According to r2SCAN, the La-Pt-Ga compound La2Pt3Ga6 (P-62m, no. 189) has an energy above hull of 78 meV/atom, a cohesive energy of 4.69 eV/atom, a states at Fermi level of 0.47 per eV per atom, an unenhanced Sommerfeld coefficient of 12.2 mJ/(mol K²), a density of 9.65 g/cm³ and a formation energy with spin-orbit coupling of -0.869 eV/atom.
At the r²SCAN+rVV10 level, the In-Bi compound InBi4 (C2/m, no. 12) shows an energy above hull of 105 meV/atom, a cohesive energy of 2.48 eV/atom, a states at Fermi level of 0.51 per eV per atom, an unenhanced Sommerfeld coefficient of 5.95 mJ/(mol K²), a density of 9.39 g/cm³ and a formation energy with spin-orbit coupling of 0.087 eV/atom.
According to r²SCAN+U, Ni6(P3O10)(P2O7)2 (P21/m) has an energy above hull of 29 meV/atom, a states at Fermi level of 0.27 per eV per atom, an unenhanced Sommerfeld coefficient of 23.7 mJ/(mol K²) and a density of 3.82 g/cm³.
According to r2SCAN, the Sr-Ni-Ir-Al compound SrNiIrAl5 (Imm2, no. 44) has an energy above hull of 35 meV/atom, a cohesive energy of 4.57 eV/atom, a states at Fermi level of 0.39 per eV per atom, an unenhanced Sommerfeld coefficient of 7.36 mJ/(mol K²), a density of 5.39 g/cm³ and a formation energy with spin-orbit coupling of -0.620 eV/atom.
According to r2SCAN, the lanthanum titanium silicide LaTiSi3 (P63/mmc, no. 194) has an energy above hull of 25 meV/atom, a cohesive energy of 5.24 eV/atom, a states at Fermi level of 0.28 per eV per atom, an unenhanced Sommerfeld coefficient of 3.35 mJ/(mol K²) and a density of 4.66 g/cm³.
At the r2SCAN level, the Cu-In compound Cu5In (P-62m, no. 189) shows an energy above hull of 35 meV/atom, a cohesive energy of 3.63 eV/atom, a states at Fermi level of 0.28 per eV per atom, an unenhanced Sommerfeld coefficient of 3.96 mJ/(mol K²) and a density of 9.19 g/cm³.
According to r2SCAN, the scandium zirconium silver oxide Sc2ZrAgO (P4/mmm, no. 123) has an energy above hull of 79 meV/atom, a cohesive energy of 5.23 eV/atom, a states at Fermi level of 0.41 per eV per atom, an unenhanced Sommerfeld coefficient of 4.90 mJ/(mol K²) and a density of 5.94 g/cm³.
At the r2SCAN level, Sr3PdIn2 (Pnma) shows an energy above hull of 50 meV/atom, a cohesive energy of 2.93 eV/atom, a states at Fermi level of 0.76 per eV per atom, an unenhanced Sommerfeld coefficient of 10.74 mJ/(mol K²) and a density of 4.88 g/cm³.
According to r2SCAN, the Sr-Ir-Zn-Ga compound Sr2Ir2ZnGa (Ibam, no. 72) has an energy above hull of 73 meV/atom, a cohesive energy of 4.11 eV/atom, a states at Fermi level of 0.21 per eV per atom, an unenhanced Sommerfeld coefficient of 3.00 mJ/(mol K²), a density of 8.59 g/cm³ and a formation energy with spin-orbit coupling of -0.390 eV/atom.
At the r2SCAN level, Ta2Nb10Sn3As (Pmmm) shows an energy above hull of 41 meV/atom, a cohesive energy of 6.05 eV/atom, a states at Fermi level of 1.15 per eV per atom, an unenhanced Sommerfeld coefficient of 43.5 mJ/(mol K²), a density of 9.82 g/cm³ and a formation energy with spin-orbit coupling of -0.244 eV/atom.
At the r²SCAN+rVV10 level, the strontium silver aluminum selenide SrAg2AlSe4 (I222, no. 23) shows an energy above hull of 27 meV/atom, a cohesive energy of 3.82 eV/atom, a states at Fermi level of 0.34 per eV per atom, an unenhanced Sommerfeld coefficient of 6.48 mJ/(mol K²) and a density of 5.54 g/cm³.
According to r2SCAN, the nickel aluminum germanide Ni15AlGe4 (P4/mmm, no. 123) has an energy above hull of 0.0 meV/atom, a cohesive energy of 4.73 eV/atom, a states at Fermi level of 0.53 per eV per atom, an unenhanced Sommerfeld coefficient of 25.0 mJ/(mol K²) and a density of 9.03 g/cm³.
According to r2SCAN, the Nb-Cu compound Nb3Cu (P4/nmm, no. 129) has an energy above hull of 33 meV/atom, a cohesive energy of 5.77 eV/atom, a states at Fermi level of 0.83 per eV per atom, an unenhanced Sommerfeld coefficient of 7.88 mJ/(mol K²) and a density of 8.58 g/cm³.
Measurements on Ti2CS (P63/mmc) find a Sommerfeld coefficient of 3.8 mJ/(mol K²) (MAX phase, low-temperature heat capacity) and a density of 4.644 g/cm³ (Ti4C2S2 type, 298 K, theoretical density). At the r2SCAN level, Ti2CS (P63/mmc) shows an energy above hull of 0.0 meV/atom, a cohesive energy of 6.41 eV/atom, a states at Fermi level of 0.24 per eV per atom, an unenhanced Sommerfeld coefficient of 2.24 mJ/(mol K²) and a density of 4.66 g/cm³.
At the r2SCAN level, the titanium tantalum aluminum carbide Ti4Ta2Al3C3 (C2/c, no. 15) shows an energy above hull of 0.0 meV/atom, a cohesive energy of 6.44 eV/atom, a states at Fermi level of 0.35 per eV per atom, an unenhanced Sommerfeld coefficient of 9.7 mJ/(mol K²), a density of 6.65 g/cm³ and a formation energy with spin-orbit coupling of -0.755 eV/atom.
According to r2SCAN, the zirconium rhodium copper silicide ZrRhCuSi2 (I-4m2, no. 119) has an energy above hull of 0.0 meV/atom, a cohesive energy of 5.66 eV/atom, a states at Fermi level of 0.46 per eV per atom, an unenhanced Sommerfeld coefficient of 5.45 mJ/(mol K²) and a density of 7.08 g/cm³.